{"compound": "Ruddlesden-Popper Sr2HfO4", "space_group": "#139", "method": "r2SCAN shifted to the HSE06 gap", "refractive index at 589 nm (E ⊥ c)": 1.91, "real part of the refractive index for E ∥ c at 589 nm": 1.95}
{"compound": "CdFeI4", "space_group": "#82", "method": "r2SCAN+U+rVV10 shifted to the HSE06 gap", "refractive index at 589 nm (E ⊥ c)": 2.15, "real part of the refractive index for E ∥ c at 589 nm": 2.13}
{"compound": "CaLa2MnO6", "space_group": "R-3", "method": "r2SCAN+U shifted to the HSE06 gap", "refractive index at 589 nm (E ⊥ c)": 2.24, "real part of the refractive index for E ∥ c at 589 nm": 2.19}
{"compound": "WO(AsO4)", "space_group": "#15", "method": "r2SCAN+U shifted to the HSE06 gap", "refractive index n along [010] at λ = 589 nm": 2.08, "refractive index at 589 nm nearly normal to the bc plane": 2.13, "refractive index at 589 nm at 8° to the c axis": 2.41}
{"compound": "CrI3", "space_group": "#148", "method": "r2SCAN+U+rVV10 shifted to the HSE06 gap", "refractive index at 589 nm (E ⊥ c)": 3.54, "real part of the refractive index for E ∥ c at 589 nm": 3.23}
{"compound": "ZnFeO3", "space_group": "#2", "method": "r2SCAN+U shifted to the HSE06 gap", "refractive index at 589 nm at 55° to the c axis": 2.91, "refractive index at 589 nm in a direction 37° from the b axis": 3.83, "refractive index at 589 nm in a direction 34° from the a axis": 4.30}
{"compound": "C14H15Cl2HgN3", "space_group": "#2", "method": "r2SCAN+rVV10 shifted to the HSE06 gap", "refractive index at 589 nm in a direction 38° from the a axis": 1.65, "refractive index at 589 nm in a direction 39° from the b axis": 1.94, "refractive index at 589 nm at 36° to the c axis": 3.23}
{"compound": "BiCrNbO6", "space_group": "#35", "method": "r2SCAN+U shifted to the HSE06 gap", "n (E ∥ a, λ = 589 nm)": 2.62, "refractive index n along [010] at λ = 589 nm": 2.42, "real part of the refractive index for E ∥ c at 589 nm": 2.59}